## Cu1 F6 Mn2 (#1)
r2SCAN+U results
density: 4.16 g cm⁻³

## KAu2Zn3 (P6/mmm)
LDA results
density: 9.22 g cm⁻³
DOS at EF: 0.25 per eV per atom